First-principles data

Rb3KBi2O5 (No. 8); r²SCAN; calculated band gap: 3.4 eV
CrZrN2 (C2/m), spins up-up-down; HSE; calculated band gap: 0.0 eV